DFT results

r²SCAN predicts that Sn₂La₃O (Pnma, #62) has a net spin moment of 0.00 μ_B/atom. r²SCAN predicts that Pt₃Co₃ReMn₂V₃ (P-1, #2) ((100) in-plane biaxial strain of -0.75%) (remark: doubtful) has a net spin moment of 0.60 μ_B/atom. HSEsol predicts that V₆BaO₁₁ (P6₃/mmc, #194) has a net spin moment of 0.56 μ_B/atom. r2SCAN+U gives MgCrO₆P (C2/m, #12) a net spin moment of 0.00 μ_B/atom. r²SCAN gives MgSc₃N (Pm, #6) a net spin moment of 0.03 μ_B/atom. r²SCAN gives Cu₂SiSe₂S (Cmc2₁, #36) a net spin moment of 0.00 μ_B/atom. r²SCAN predicts that V₂K₄O₇ (C2/m, #12) has a net spin moment of 0.00 μ_B/atom. r²SCAN gives CrCuS₂ (P3m1, #156) a net spin moment of 0.00 μ_B/atom. r2SCAN+rVV10 predicts that NpY₃Tl₄S₈ (R-3m, #166) has a net spin moment of 0.00 μ_B/atom. r2SCAN+U+rVV10 predicts that Mn₃K₂Cl₈ (C2/m, #12) has a net spin moment of 0.00 μ_B/atom. r²SCAN predicts that AlU (Pmma, #51) has a net spin moment of 0.00 μ_B/atom. r²SCAN gives CrSeBr (C2/m) a net spin moment of 1.00 μ_B/atom. r²SCAN predicts that Fe₆MnGe₆ (P6/mmm, #191) has a net spin moment of 1.32 μ_B/atom. r2SCAN+U gives MoP₂O₇ (Pa-3, #205) a net spin moment of 0.20 μ_B/atom. r²SCAN predicts that Ni₃Co₅ (Cmmm, #65) has a net spin moment of 1.42 μ_B/atom. r2SCAN+U+rVV10 predicts that MnTl₂Br₃Cl (Immm, #71) has a net spin moment of 0.00 μ_B/atom.